DFT results

CsPuAu<sub>2</sub>Sb<sub>2</sub> in P-3m1; r2SCAN+rVV10; E_above_hull: 0.0 meV/atom; atomisation energy per atom: 3.63 eV atom⁻¹; D(E<sub>F</sub>): 0.07 per eV per atom; bare Sommerfeld coefficient: 1.02 mJ/(mol K²); crystal density: 9.18 g/cc; E<sub>form</sub> (SOC): -0.669 eV atom⁻¹
ZnBeTe<sub>2</sub> in P-4m2; r2SCAN+rVV10; heat capacity at constant volume (50 K): 32.4 J/(mol K); heat capacity at constant volume (100 K): 58.8 J/(mol K); heat capacity at constant volume (200 K): 81.6 J/(mol K); heat capacity at constant volume (298 K): 90.0 J/(mol K); heat capacity at constant volume (600 K): 97.2 J/(mol K); heat capacity at constant volume (1000 K): 98.8 J/(mol K)
CuAu-I-type GaSb<sub>0.5</sub>As<sub>0.5</sub>; r2SCAN+rVV10, harmonic; r²SCAN maximum phonon frequency ω<sub>max</sub>: 260 cm^-1; phonon entropy at 298 K calculated with r2SCAN: 70.4 J/(mol K); frequency of the most unstable phonon mode from r2SCAN (negative, or 0 if all modes are stable): 0 cm^-1; one-dimensional root-mean-square displacement of antimony at 0 K from r2SCAN: 0.0375 angstrom; Sb phonon band center from r2SCAN: 138 cm^-1; r²SCAN average force constant of antimony: 173 N/m
AgBiIn<sub>4</sub>Se<sub>8</sub> in R3m; r2SCAN+rVV10; E_above_hull: 22 meV/atom; atomisation energy per atom: 3.27 eV atom⁻¹; D(E<sub>F</sub>): 0.03 per eV per atom; bare Sommerfeld coefficient: 0.8 mJ/(mol K²); crystal density: 6.16 g/cc; E<sub>form</sub> (SOC): -0.542 eV atom⁻¹
Ti<sub>2</sub>Co<sub>3</sub>Ni<sub>2</sub>Al<sub>3</sub> in P4mm; PBEsol+DMFT; electronic specific heat coefficient: 31.37 mJ/(mol K²)
Co2Ga in I4/mmm; DFT (r2SCAN); E_above_hull: 59 meV/atom; atomisation energy per atom: 4.16 eV atom⁻¹; D(E<sub>F</sub>): 0.69 per eV per atom; bare Sommerfeld coefficient: 4.86 mJ/(mol K²); crystal density: 8.85 g/cc
InBF<sub>4</sub> (indium(I) tetrafluoroborate) in Pnma; r2SCAN+rVV10, harmonic, at constant volume; harmonic heat capacity C<sub>V</sub> at 298 K (r2SCAN): 109.8 J/(mol K)
W2Mo2CrN5 in P3m1, P3m1 order with 4% unlike pairs; PBEsol+DMFT; electronic specific heat coefficient: 24.23 mJ/(mol K²)
BaGeO3 in P212121; harmonic phonons in HSE06 (as a correction to r2SCAN's); phonon entropy at 298 K calculated with the HSE06 hybrid functional: 126.5 J/(mol K); harmonic vibrational specific heat C<sub>v</sub> at T = 298 K calculated with HSE06: 97.0 J/(mol K); high-to-low edge ratio of the lowest-lying vibrational band gap with the HSE06 hybrid functional (1 for a gapless spectrum): 1.08; highest Γ-point phonon frequency without LO-TO splitting (HSE06): 829 cm^-1; wavenumber of the largest imaginary mode at the HSE06 level (written as negative, 0 if absent): 0 cm^-1; lowest HSE06 optical phonon frequency at Γ (negative if imaginary): 40 cm^-1
BaMnS2 in Cmcm; r2SCAN+rVV10; vibrational contribution to the entropy at 50 K: 18.4 J/(mol K); vibrational contribution to the entropy at 100 K: 51.6 J/(mol K); vibrational contribution to the entropy at 200 K: 104.0 J/(mol K); vibrational contribution to the entropy at 298 K: 140.0 J/(mol K); vibrational contribution to the entropy at 600 K: 207.2 J/(mol K); vibrational contribution to the entropy at 1000 K: 257.6 J/(mol K)
FeAuSb4 in P2/m; PBEsol+DMFT; electronic specific heat coefficient: 9.588 mJ/(mol K²)
Mg<sub>3</sub>Mn<sub>2</sub>Al<sub>18</sub> in Fd-3m; DFT (r2SCAN); E_above_hull: 0.0 meV/atom; atomisation energy per atom: 3.41 eV atom⁻¹; D(E<sub>F</sub>): 0.37 per eV per atom; bare Sommerfeld coefficient: 19.8 mJ/(mol K²); crystal density: 2.98 g/cc
NiInO<sub>3</sub> in P2<sub>1</sub>/c; PET-OMat, harmonic, on a structure that the potential relaxed and DFT didn't; upper-to-lower edge frequency ratio of the lowest phonon band gap (machine-learning potential, 1 if no gap): 1; MLIP zero-point energy E<sub>ZPE</sub>: 56.8 meV/atom; vibrational entropy at 298 K from a machine-learning potential: 108.0 J/(mol K)
RhAuZn2 in P4/mmm; DFT (r2SCAN); E_above_hull: 23 meV/atom; atomisation energy per atom: 3.33 eV atom⁻¹; D(E<sub>F</sub>): 0.32 per eV per atom; bare Sommerfeld coefficient: 3.00 mJ/(mol K²); crystal density: 12.43 g/cc; E<sub>form</sub> (SOC): -0.387 eV atom⁻¹
SrMg<sub>3</sub>Ag<sub>2</sub> in P6/mmm; DFT (r2SCAN); E_above_hull: 0.0 meV/atom; atomisation energy per atom: 2.32 eV atom⁻¹; D(E<sub>F</sub>): 0.44 per eV per atom; bare Sommerfeld coefficient: 6.18 mJ/(mol K²); crystal density: 4.31 g/cc
Sc<sub>3</sub>HfC<sub>2</sub>S<sub>2</sub> in P3m1; DFT (r2SCAN); E_above_hull: 61 meV/atom; atomisation energy per atom: 6.49 eV atom⁻¹; D(E<sub>F</sub>): 0.26 per eV per atom; bare Sommerfeld coefficient: 4.96 mJ/(mol K²); crystal density: 5.48 g/cc; E<sub>form</sub> (SOC): -1.542 eV atom⁻¹